## 1L InSe supported on NbS2
r2SCAN+rVV10 results
work of adhesion W_adh for rigid separation: 0.259 J/m²
interfacial separation d_int: 3.267 Å
contact work function: 6.295 eV
vacuum-level shift ΔE_vac upon sheet adsorption: -0.422 eV

## 1L ZrS3 supported on Sb(01-12)
r2SCAN+rVV10 results
work of adhesion W_adh for rigid separation: 0.347 J/m²
interfacial separation d_int: 3.54 Å
contact work function: 4.24 eV

## 1L arsenene supported on 1T-TaSe2
r2SCAN+rVV10 results
work of adhesion W_adh for rigid separation: 0.288 J/m²
interfacial separation d_int: 3.28 Å
contact work function: 4.84 eV

## monolayer MoS2 on Td-MoTe2
r2SCAN+rVV10 results
work of adhesion W_adh for rigid separation: 0.274 J/m²
interfacial separation d_int: 3.421 Å
contact work function: 4.724 eV
vacuum-level shift ΔE_vac upon sheet adsorption: 0.128 eV

## 1L Bi2Te3 supported on Bi(0001)
r2SCAN+rVV10 results
work of adhesion W_adh for rigid separation: 0.433 J/m²
interfacial separation d_int: 2.626 Å
contact work function: 3.935 eV
vacuum-level shift ΔE_vac upon sheet adsorption: 0.326 eV

## monolayer HfS2 on CoSi2(110)
r2SCAN+rVV10 results
work of adhesion W_adh for rigid separation: 0.537 J/m²
interfacial separation d_int: 2.79 Å
contact work function: 5.05 eV
vacuum-level shift ΔE_vac upon sheet adsorption: 0.116 eV

## monolayer phosphorene on Au(110)
r2SCAN+rVV10 results
work of adhesion W_adh for rigid separation: 1.160 J/m²
interfacial separation d_int: 2.397 Å
contact work function: 5.055 eV
vacuum-level shift ΔE_vac upon sheet adsorption: -0.477 eV

## monolayer BiOI on NbC(100)
r2SCAN+rVV10 results
work of adhesion W_adh for rigid separation: 0.459 J/m²
interfacial separation d_int: 3.33 Å
contact work function: 3.67 eV
vacuum-level shift ΔE_vac upon sheet adsorption: 0.519 eV

## 1L BiOI supported on Hf(10-10)
r2SCAN+rVV10 results
remark: the sheet didn't stay whole
work of adhesion W_adh for rigid separation: 1.07 J/m²
interfacial separation d_int: 2.41 Å
contact work function: 3.96 eV
vacuum-level shift ΔE_vac upon sheet adsorption: 0.167 eV

## 1L WSSe (Se side down) supported on HfN(100)
r2SCAN+rVV10 results
work of adhesion W_adh for rigid separation: 0.989 J/m²
interfacial separation d_int: 2.97 Å
contact work function: 2.24 eV
vacuum-level shift ΔE_vac upon sheet adsorption: 2.14 eV

## 1L HfSe2 supported on Al(111)
r2SCAN+rVV10 results
work of adhesion W_adh for rigid separation: 0.480 J/m²
interfacial separation d_int: 2.96 Å
contact work function: 4.05 eV

## 1L GaSe supported on 1T-TaS2
r2SCAN+rVV10 results
work of adhesion W_adh for rigid separation: 0.260 J/m²
interfacial separation d_int: 3.34 Å
contact work function: 5.19 eV
vacuum-level shift ΔE_vac upon sheet adsorption: -0.103 eV

## 1L GaTe supported on VTe2
r2SCAN+rVV10 results
work of adhesion W_adh for rigid separation: 0.230 J/m²
interfacial separation d_int: 3.84 Å
contact work function: 4.82 eV
vacuum-level shift ΔE_vac upon sheet adsorption: -0.102 eV

## monolayer ZrS2 on V(100)
r2SCAN+rVV10 results
remark: the sheet didn't stay whole
work of adhesion W_adh for rigid separation: 4.26 J/m²
interfacial separation d_int: 1.24 Å
contact work function: 3.83 eV
vacuum-level shift ΔE_vac upon sheet adsorption: 1.35 eV

## monolayer MoSe2 on Pd(110)
r2SCAN+rVV10 results
work of adhesion W_adh for rigid separation: 1.414 J/m²
interfacial separation d_int: 2.235 Å
contact work function: 4.820 eV
vacuum-level shift ΔE_vac upon sheet adsorption: -0.086 eV

## monolayer BiOBr on Pt3Sn(111)
r2SCAN+rVV10 results
work of adhesion W_adh for rigid separation: 0.351 J/m²
interfacial separation d_int: 3.325 Å
contact work function: 5.256 eV
vacuum-level shift ΔE_vac upon sheet adsorption: -0.336 eV